Calculated properties

CdCo4Lu (F-43m, cubic) / r²SCAN / largest atom-resolved magnetic moment: 1.81 μ_B / magnetization: 0.85 T / magnitude of the spin polarization at the Fermi level: 51 % / lowest energy among non-FM spin configurations, referenced to FM: 61 meV per magnetic atom
TlLiCs2F6 (Fm-3m, cubic) / GGA-PBEsol / crystal density: 5.89 g/cc